Simulation summary

| compound | symmetry | functional | result |
|---|---|---|---|
| CuScGe | Pnma, orthorhombic | r2SCAN | cell volume V 194.6 Å³; number of formula units Z 4 |
| GaTi2 | P6_3/mmc, hexagonal | r2SCAN | cell volume V (6 atoms) 95.77 Å³ |
| LiRh2P | Fm-3m | r2SCAN | cell volume V (Z = 4) 186.4 Å³ |
| SnCuSb | F-43m, cubic | HSE06 | cell volume V (Z = 4) 279.6 Å³ |
| NbYN2 | R-3m, rhombohedral | r2SCAN | cell volume V (hexagonal axes, 12 atoms) 147.1 Å³ |
| Mn3Zn | Pmmn | r2SCAN | cell volume V (Z = 2) 115.7 Å³ |
| Pt4Al | I4/m | MS-PBEl | cell volume V 147.1 Å³; number of atoms in the cell 10 |
| Pd2Sn2SeS5 | Cm | r2SCAN+rVV10 | cell volume V 478.1 Å³; number of formula units Z 2 |
| ordered Sn0.2Ge0.6Si0.2 | R3m, rhombohedral | PET-MAD-S 1.6 (machine-learned potential) | cell volume V (hexagonal axes, 30 atoms) 738.0 Å³ |
| GeSb2Te4 | R3m | LDA | cell volume V (hexagonal axes, 21 atoms) 631.1 Å³ |
| Zn2Rh3Sr | P6/mmm, hexagonal | PBEsol | cell volume V (Z = 1) 102.2 Å³ |
| LaBN2 | P-1, triclinic | r2SCAN | cell volume V (Z = 6) 306.2 Å³; volume per atom 12.76 Å³ |
| Al2Bi2Te3 | R-3m | LDA | cell volume V (hexagonal axes, 21 atoms) 592.6 Å³ |
| zirconium tin carbide MAX phase | - | r2SCAN | cell volume V (8 atoms) 144.6 Å³ |
| CuFeSe2 | P-42m | r2SCAN | cell volume V 166.6 Å³; number of formula units Z 2 |
| ordered MoAs0.25P0.75 | Pm, monoclinic | HSEsol | cell volume V (8 atoms) 114.8 Å³ |
| L10 NiFe | P4/mmm, tetragonal | MEAM (force field) | cell volume V 23.02 Å³; number of formula units Z 1 |
| Rb2AgCoCl6 | P-3m1 | r2SCAN | cell volume V 273.4 Å³; number of formula units Z 1 |
| PdHf2Si2 | C2/m, monoclinic | PET-OMat-S (machine-learned potential) | cell volume V 335.0 Å³; number of atoms in the cell 20 |
| CeAu4Si2 | Cmmm | r2SCAN | cell volume V (14 atoms) 263.3 Å³ |
| Pt5CdP | P4/mmm, tetragonal | TM | cell volume V (7 atoms) 108.3 Å³ |
| BiPtS | P2_13, cubic | HSE06 | cell volume V 252.3 Å³; number of atoms in the cell 12 |
| GaB2Sb3 | P3m1 | PBE | cell volume V (Z = 1) 130.6 Å³; volume per atom 21.76 Å³ |
| Sn2HgAu9 | C2, monoclinic | PET-MAD-S 1.6 (machine-learned potential) | cell volume V (24 atoms) 454.8 Å³ |
| WMo2 | Fmmm | rev-vdW-DF2 | cell volume V (12 atoms) 189.9 Å³ |
| ordered Mg0.5Hg0.5Te | I-42d, tetragonal | r2SCAN+rVV10 | cell volume V (16 atoms) 544.5 Å³ |
| PbMn3Ge2 | P6/mmm, hexagonal | SevenNet-0 (machine-learned potential) | cell volume V 102.3 Å³; number of atoms in the cell 6; volume per atom 17.05 Å³ |
| Hf3NdS6 | I4_1/amd, tetragonal | r2SCAN+rVV10 | cell volume V (Z = 8) 1766 Å³; volume per atom 22.07 Å³ |
| Nb2S3Se | P3m1, trigonal | PBE+D3(BJ) | cell volume V 116.1 Å³; number of formula units Z 1 |
| skutterudite Ge3Ir2S3 | - | r2SCAN | cell volume V (hexagonal axes, 96 atoms) 1737 Å³ |
| La4CaN4 | I4/m, tetragonal | PBEsol | cell volume V 354.2 Å³; number of atoms in the cell 18 |
| Hg3Na2F12 | P-1, triclinic | r2SCAN | cell volume V (Z = 1) 254.5 Å³; volume per atom 14.97 Å³ |